[r2SCAN] Co₄Pd₄SnGe₃ in Amm2, orthorhombic: magnetic moment per formula unit = 0.00 μB
[r2SCAN] Mn₄FeS₅ in P4/nmm, tetragonal: magnetic moment = 0.00 μB/formula unit
[HSE06] BaCd₂O₃ in Cmcm, orthorhombic: total spin moment = 0.00 μB/formula unit
[r²SCAN+rVV10] olivine-type Ca₂SiS₄: total magnetic moment = 0.00 μB/formula unit
[r2SCAN] BaAu₂(CN)₄ in I4/mmm, tetragonal: net magnetic moment per formula unit = 0.00 μB
[r2SCAN] BaNd2MnSeS4 in C2/m (remark: 4f moments left out): net magnetic moment per formula unit = 0.00 μB
[r2SCAN] KInCr₂F₁₀ in Pmma, orthorhombic: magnetic moment = 0.00 μB/formula unit
[r2SCAN] Sc₂CoPd in Fm-3m, cubic: net magnetic moment = 0.00 μB per formula unit
[r2SCAN] Th₂(CN₂)N₂ in P-3m1, trigonal: net moment per formula unit = 0.00 μB
[r2SCAN] BaSF in C2/m, monoclinic: magnetic moment per formula unit = 0.00 μB
[r2SCAN] YbS₂ in Pa-3, cubic: magnetic moment = 0.00 μB/formula unit
[r2SCAN] CsFe₄Te₄ in Pmmm, orthorhombic: total magnetic moment = 0.00 μB per formula unit
[r2SCAN] Eu₆ReO₁₂ in R-3, rhombohedral: magnetic moment = 37.00 μB/formula unit
[r²SCAN+D4] La2Rh2CdH5 in P4/mbm: total spin moment per formula unit = 0.00 μB
[PBE+U] Co₂SnWO₇ in Cm, monoclinic (remark: another spin order may be lower): total magnetic moment = 6.00 μB/formula unit
[HSE06] Y6MoO12 in R-3: magnetic moment = 0.00 μB/formula unit